Computed values

[DFT-r2SCAN] AlBeLa2GeSi (P6_3mc): theoretical band gap E_g = 0.0 eV
[DFT-HSE06] Sc3SbN2 (P6_3/mmc): theoretical band gap E_g = 0.0 eV
[DFT-HSE06] (NH4)2FeF5·H2O (Pbcn): theoretical band gap E_g = 5.1 eV
[G0W0 with spin-orbit coupling] RbNbO3 (rubidium niobate) (P4mm): theoretical band gap E_g = 3.4 eV